With PBE, we obtain for LaBiSe3 (lanthanum bismuth selenide) (#160) a cell volume (hexagonal axes, Z = 3) of 502.5 Å³.